DFT results

Na5Sn3Tl in P21/c by DFT-r2SCAN -> principal EFG component Vzz at the Tl site -11.3 ×10²¹ V/m², thallium electric field gradient (EFG) asymmetry parameter 0.41
BaIn2Se4 in Fddd by r2SCAN+rVV10 shifted to the HSE06 gap -> na(589 nm) 2.76, n (E ∥ b, λ = 589 nm) 2.56, n (E ∥ c, λ = 589 nm) 2.53
amorphous C at 3.079 g/cm³ by r2SCAN+rVV10 (remark: a learned potential made the glass) -> Cahill–Pohl κ_min at 300 K 1.8 W m⁻¹ K⁻¹, Cahill-Pohl minimum thermal conductivity at high temperature 5.7 W m⁻¹ K⁻¹, longitudinal wave velocity 15.8 km s⁻¹, shear wave velocity 10.0 km s⁻¹
cubic perovskite lanthanum aluminum oxide by the RPA on formation and cohesion (on r2SCAN's orbitals) -> energy of formation from the elements within the RPA -3.63 eV atom⁻¹; vs experiment: La2Al2O6 (R-3c): formation enthalpy = -3588 kJ/mol (298 K)